{"formula": "Li₂TlSb", "sg": "Fm3̄m", "xc": "r2SCAN", "E_hull [meV per atom]": 39, "cohesive energy of the solid [eV atom⁻¹]": 2.42, "density [g/cm3]": 6.45, "formation enthalpy with spin-orbit coupling [eV atom⁻¹]": -0.466}
{"formula": "a-O₆₆.₆₇Si₃₃.₃₃", "case": "Ag at an interstitial site, arithmetic mean over sites", "xc": "HSE06", "remark": "this method failed its lab check; a learned potential made the glass; HSE06 spreads holes too much in silica", "(+1/0) donor level above the valence band [eV]": 4.92, "(+1/0) donor level below the conduction band [eV]": 2.57, "(0/-1) acceptor level above the valence band [eV]": 6.39, "(0/-1) acceptor level below the conduction band [eV]": 1.11}
{"formula": "Ba₂Ca₂P₂S", "sg": "I4/mmm", "xc": "r²SCAN+rVV10", "electron band mass [m₀]": 0.36}
{"formula": "BeZnSe₂", "sg": "Pmn2₁", "xc": "PBEsol+D3", "calculated minimum direct band gap [eV]": 2.253}
{"formula": "Sc4NiZn2Ga", "sg": "R-3m", "xc": "r2SCAN", "bare conduction-electron plasma energy Ep [eV]": 3.76, "lowest unscreened intraband plasma energy over electric-field directions [eV]": 3.69, "lowest plasmon energy [eV]": 13.59, "opaque-surface solar absorptance α_sol [%]": 48, "light transmittance τv of a 10 nm layer [%]": 31, "hyperbolic window width [eV]": 0.00}
{"formula": "Zr₃Se", "sg": "P4₂/n", "xc": "r2SCAN", "C11 [GPa]": 195, "C12 [GPa]": 85.0, "C13 [GPa]": 86.5, "C33 [GPa]": 184, "C44 [GPa]": 52.7, "C66 [GPa]": 58.9}
{"formula": "B-Ta₂O₅", "case": "F at an interstitial site", "xc": "r²SCAN with HSE06 band edges", "no. of unpaired e⁻ (charge +3)": 2, "no. of unpaired e⁻ (charge +2)": 1, "no. of unpaired e⁻ (charge -1)": 0.00}
{"formula": "Eu₂Rh₅B₄", "sg": "Fmmm", "xc": "r2SCAN", "calculated E_gap [eV]": 0.0}
{"formula": "K2ScPuO4", "sg": "P2/m", "xc": "HSE06", "calculated direct band gap [eV]": 2.37}
{"formula": "C18H8F6N2", "sg": "P21/c", "xc": "r²SCAN+rVV10", "hole mass mh at 3 degrees from [101] [m₀]": 0.64, "hole mass mh at 11 degrees from [101̄] [m₀]": 6.1}
{"formula": "scheelite-type BaMoO₄", "sg": "I4₁/a", "xc": "PBEsol", "calculated minimum direct band gap [eV]": 4.020, "measured": "optical gap 4.3 eV (scheelite, powder, solid-state synthesis at 900 C, crystallite size 154 nm, UV-Vis absorption)"}
{"formula": "BaZrO₃", "sg": "I4/mcm", "case": "Ni on the Zr site, Δμ at the growth limit of lowest defect ΔHf", "xc": "r²SCAN with HSE06 band edges", "remark": "further charges may be stable", "defect formation energy at the valence band maximum (q = +2) [eV]": -0.01, "defect formation energy at the valence band maximum (q = +1) [eV]": 1.61, "defect formation energy at the valence band maximum (q = 0) [eV]": 1.67, "defect formation energy at the valence band maximum (q = -1) [eV]": 3.38, "defect formation energy at the valence band maximum (q = -2) [eV]": 5.03, "defect formation energy at the valence band maximum (q = -3) [eV]": 10.35}
{"formula": "NaBa₃PaO₆", "sg": "R3̄c", "case": "T = 300 K", "xc": "r2SCAN", "lattice thermal conductivity along the a axis [W/(m K)]": 2.2, "lattice thermal conductivity along the b axis [W/(m K)]": 2.2, "LTC along the c-axis [W/(m K)]": 2.5}
{"formula": "Tl(0001)/α-In₂Se₃ monolayer (tetrahedral In down)", "xc": "r²SCAN+rVV10", "unrelaxed work of adhesion [J m⁻²]": 0.377, "interlayer distance [Å]": 3.191, "contact work function [eV]": 3.602, "vacuum level shift on adding the 2D layer [eV]": 1.784}
{"formula": "Hf2Nb5VS12", "sg": "P1", "xc": "HSE06", "average distance between V and its 9 nearest neighbours [Å]": 2.672}
{"formula": "ZnGa₂Te₃S", "sg": "P1", "xc": "r²SCAN+rVV10 and r²SCAN", "Frohlich constant for electrons": 0.331, "electron-polaron binding energy Eb [meV]": 9.3, "electron polaron mass [m₀]": 0.23, "Fröhlich α (holes)": 0.516, "hole-polaron binding energy Eb [meV]": 14}
{"formula": "HfTe₄", "sg": "P4/mcc", "xc": "PBEsol + spin-orbit coupling", "energy below which phonons contribute half of the electrical resistivity at 77 K [meV]": 9.6}
{"formula": "Na₃YO₃", "sg": "Pm3̄m", "case": "in the Na₃LaO₃ lattice", "xc": "r2SCAN", "calculated E_gap [eV]": 2.0}
{"formula": "CeTe", "sg": "Fm-3m", "xc": "r²SCAN+rVV10", "real permittivity ε′ at 633 nm": -2.1, "imaginary relative permittivity (2nk) at 633 nm": 3.4}
{"formula": "CsK₂InBr₄", "sg": "I4/mmm", "case": "external pressure of 1 GPa", "xc": "PBEsol", "cell volume per atom [Å^3/atom]": 36}
{"formula": "Mg3TeSe2", "sg": "Cc", "xc": "r²SCAN and r²SCAN+rVV10", "largest linear electro-optic coefficient [pm/V]": 0.54, "maximum n³r [pm/V]": 5.28, "highest n³r normalized by the relative permittivity in the field direction [pm/V]": 0.76}
{"formula": "CuZn₃Ga", "sg": "Cmcm", "xc": "r2SCAN", "bulk modulus [GPa]": 92}
{"formula": "TiGeRuO₆", "sg": "Pc", "xc": "r2SCAN", "E_form [eV atom⁻¹]": -2.1}
{"formula": "CaPb(CO3)2", "sg": "R-3", "xc": "r2SCAN", "average volume of calcium atoms by Bader partitioning [Å3]": 11.9, "average volume of lead atoms by Bader partitioning [Å3]": 22.1, "average volume of carbon atoms by Bader partitioning [Å3]": 3.4, "average volume of oxygen atoms by Bader partitioning [Å3]": 15.6}
{"formula": "VAg₂", "sg": "Immm", "xc": "PBEsol", "remark": "not the ground state; doubtful", "vt (polycrystal) [km/s]": 2.454, "elastic Debye temperature θD [K]": 329.9}
{"formula": "film of NbP(001) (I4₁md) on Ag₂O₃(010) (Fdd2)", "xc": "r²SCAN+rVV10", "shortest nearest-neighbour distance across the interface [Å]": 1.82}
{"formula": "LuPtAs", "sg": "P63/mmc", "xc": "HSE06", "calculated Eg^SOC [eV]": 0.00}
{"formula": "Mg5NbRh6", "sg": "Cmmm", "xc": "r²SCAN, with independent particles", "film extinction coefficient at 193 nm": 1.80, "film RI at 193 nm": 1.08}
{"formula": "PtCu₄(110) surface", "sg": "I4/m", "case": "Cu-terminated, with Cu and Pt beneath", "xc": "r2SCAN", "work function [eV]": 4.4}
{"formula": "Ag₂SnAsP", "sg": "P2/c", "case": "2:2 superlattice", "xc": "r2SCAN", "average distance between P and its 7 nearest neighbours [Å]": 2.715, "average distance between As and its 7 nearest neighbours [Å]": 2.792}
{"formula": "ScCoNiSi2", "sg": "I-4m2", "xc": "r2SCAN", "G [GPa]": 85.3, "E [GPa]": 216, "Poisson's ratio (μ)": 0.27, "density [g/cm3]": 5.32, "hydrostatic bulk modulus [GPa]": 154, "universal anisotropy": 0.09}
{"formula": "Sc₈Ge₃PTe₄", "sg": "R3̄m", "xc": "r2SCAN", "DOS at EF with SOC [per eV per atom]": 0.22}